| crystal | symmetry | theory | result |
|---|---|---|---|
| VMn2As4 | C2/m | DFT-r2SCAN | first-neighbor distance r(Mn–As) 2.45 Å; first-neighbor distance r(V–As) 2.50 Å |
| intermetallic Ta$_4$Nb$_3$Mo$_2$ | P-1, triclinic | DFT-r2SCAN | first-neighbor distance r(Ta–Mo) 2.74 Å; first-neighbor distance r(Nb–Mo) 2.77 Å; first-neighbor distance r(Ta–Nb) 2.77 Å |
| La2SiP | Cmcm | r²SCAN+rVV10 | shortest Si–Si distance 2.54 Å; first-neighbor distance r(La–P) 2.89 Å |
| Mo$_2$RuSi (molybdenum ruthenium silicide) | Immm, orthorhombic | DFT-r2SCAN | first-neighbor distance r(Ru–Si) 2.59 Å; shortest Mo–Mo distance 2.60 Å |
| RbAgYCl$_6$ (rubidium silver yttrium chloride) | C2, monoclinic | r²SCAN+rVV10 | first-neighbor distance r(Ag–Cl) 2.46 Å; first-neighbor distance r(Y–Cl) 2.57 Å; first-neighbor distance r(Rb–Cl) 3.23 Å |
| intermetallic Pt$_3$In$_2$Ga$_2$ | C2/m, monoclinic | DFT-r2SCAN | first-neighbor distance r(Pt–Ga) 2.53 Å; first-neighbor distance r(Pt–In) 2.70 Å |
| intermetallic Ca$_2$Zn$_7$In | P-4m2, tetragonal | DFT-r2SCAN | shortest Zn–Zn distance 2.45 Å; first-neighbor distance r(Zn–In) 2.67 Å; first-neighbor distance r(Ca–Zn) 3.23 Å |
| CoVBr$_6$ (cobalt vanadium bromide) | C2/m, monoclinic | r²SCAN+U+rVV10 | first-neighbor distance r(V–Br) 2.47 Å; first-neighbor distance r(Co–Br) 2.55 Å |
| MoO(HSO$_4$)(SO$_4$) | P2$_1$/c, monoclinic | r²SCAN+U+rVV10 | first-neighbor distance r(H–O) 1.02 Å; first-neighbor distance r(S–O) 1.42 Å; first-neighbor distance r(Mo–O) 1.64 Å |
| intermetallic WMnRh$_2$ | P4/mmm, tetragonal | DFT-r2SCAN | first-neighbor distance r(Mn–Rh) 2.69 Å; first-neighbor distance r(W–Rh) 2.69 Å |
| WCoB | Pnma | DFT-r2SCAN | first-neighbor distance r(Co–B) 2.08 Å; first-neighbor distance r(W–B) 2.36 Å |
| Nd4O4Se3 | Amm2 | DFT-r2SCAN | first-neighbor distance r(Nd–O) 2.31 Å; shortest Se–Se distance 2.48 Å |